First-principles data

When tetragonal TiZn2Sn (space group P4/mmm) is calculated with Meep, on r2SCAN, the image contrast of the mask's dense lines is 91.4 % and the reticle-induced offset in best focus between two pitches is 14.2 nm.